First-principles data

Calculations on Y4MgZnS8 (#216) with DFT (PBEsol) yield a unit-cell volume (56 atoms) of 1315 Å³.
Calculations on SrAgTeF (#129) with r2SCAN+SOC yield a conventional cell volume (8 atoms) of 181.9 Å³.